According to r²SCAN, Ba₂Pt₃Si₅ (No. 72) has a N(E_F) including spin-orbit coupling of 0.29 per eV per atom. According to r²SCAN, TiNbSn₂Sb₂ (No. 99) has a N(E_F) including spin-orbit coupling of 0.34 per eV per atom. At the r2SCAN+rVV10 level, NaMnUSe4 (Imma) shows a N(E_F) including spin-orbit coupling of 0.37 per eV per atom. According to r2SCAN+rVV10, Sc₄Bi₃Te (No. 65) has a N(E_F) including spin-orbit coupling of 0.34 per eV per atom. At the r²SCAN level, Ti₄AuAlC₂ (No. 187) shows a N(E_F) including spin-orbit coupling of 0.68 per eV per atom. According to r²SCAN, Sc₅Ge₂Bi (No. 140) has a N(E_F) including spin-orbit coupling of 0.69 per eV per atom. At the r²SCAN level, CoPt₂ (No. 141) shows a N(E_F) including spin-orbit coupling of 0.93 per eV per atom and a cohesive energy with SOC of 5.08 eV atom⁻¹. At the r²SCAN level, Ta₆W₅Ga (No. 71) shows a N(E_F) including spin-orbit coupling of 0.63 per eV per atom. According to r²SCAN, ScAuSb2 (Cm) has a N(E_F) including spin-orbit coupling of 0.35 per eV per atom. At the r²SCAN level, Ti11Au4Zn9 (Cmmm) shows a N(E_F) including spin-orbit coupling of 0.49 per eV per atom. According to r²SCAN, Ni₈Ir (No. 139) has a N(E_F) including spin-orbit coupling of 1.07 per eV per atom and a cohesive energy with SOC of 4.76 eV atom⁻¹. At the r²SCAN level, Ta3Nb6Rh (P21/m) shows a N(E_F) including spin-orbit coupling of 0.94 per eV per atom and a cohesive energy with SOC of 6.72 eV atom⁻¹.